Q: What does PET-OMat-S (machine-learned potential) give for NaMg2AlS4 in I-42m?
A: The frequency of the lowest Γ-point optical mode (negative values denote imaginary frequencies) is 106.4 cm⁻¹.

Q: What does r2SCAN meta-GGA give for Pd5Cu2Au5 in C2/m?
A: The shortest Cu–Au bond length is 2.69 angstrom, the shortest Pd–Cu bond length is 2.69 angstrom, the shortest Pd–Au bond length is 2.74 angstrom and the first-neighbor distance r(Pd–Pd) is 2.75 angstrom.

Q: What does r2SCAN+rVV10 give for a-As23Te41Se36 (remark: a learned potential made the glass; this method failed its lab check; its conductivities tend to be low)?
A: The vibrational thermal conductivity at 100 K in the Allen–Feldman model is 0.125 W/m-K, the vibrational thermal conductivity at 150 K in the Allen–Feldman model is 0.130 W/m-K, the vibrational thermal conductivity at 200 K in the Allen–Feldman model is 0.132 W/m-K, the vibrational thermal conductivity at 250 K in the Allen–Feldman model is 0.133 W/m-K, the vibrational thermal conductivity at 400 K in the Allen–Feldman model is 0.134 W/m-K and the vibrational thermal conductivity at 500 K in the Allen–Feldman model is 0.134 W/m-K.

Q: What does B3LYP give for Na3WO4Cl in P4/nmm?
A: The theoretical direct band gap is 6.51 eV.

Q: What does r2SCAN meta-GGA give for CuAl2O4 in I41/amd (at 300 K)?
A: The single-grain lattice thermal conductivity κl (a axis, 100 nm grain) is 4.9 W/m-K, the intragrain lattice thermal conductivity along b for a grain size of 100 nm is 4.9 W/m-K and the single-grain lattice thermal conductivity κl (c axis, 100 nm grain) is 4.7 W/m-K.

Q: What does r2SCAN+U give for In2VF6 in P21/c?
A: The electron effective mass is 1.80 m0.

Q: What does r2SCAN + spin-orbit coupling give for YCoIr in Imma?
A: The μ₀M_spin is 0.40 T.

Task: estimate the r2SCAN meta-GGA result for Ca2PtGe3 in P6/mmm.
Answer: electric field gradient Vzz at Ge -5.32 ×10²¹ V/m², magnitude of the Ge quadrupole coupling constant 25.2 MHz and Ge NQR frequency ν_NQR (highest line) 4.04 MHz

Q: What does r2SCAN meta-GGA give for Co7Pd in P-6m2?
A: The avg. Bader charge (Co) is 0.08 e and the avg. Bader charge (Pd) is -0.59 e.

Q: What does r2SCAN with HSE06 band edges give for the point defect As_{Se} in Al2Se3 (aluminum selenide) in Cc (at (0.36, 0.41, 0.12), Wyckoff 4a) (remark: further charges may be stable)?
A: The PL band width W(300 K) for electron capture by the 0 state is 0.42 eV.

Task: estimate the r2SCAN meta-GGA result for Li3MgAg6 in P4mm.
Answer: ΔHf -0.13 eV atom⁻¹

Task: estimate the revTPSS result for Hf6RuTeSe in P-6.
Answer: electronic DOS in a window of about ±0.2 eV centered on the Fermi energy 0.585 states/eV per atom